Zr4Zn2O in No. 12 was studied in r²SCAN, where its cell volume equals 245.6 Å³ and its number of formula units Z equals 2. Within HISS, In3AlP4 in No. 160 is found to have a cell volume V (hexagonal axes) of 574.0 Å³ and a number of formula units Z of 3.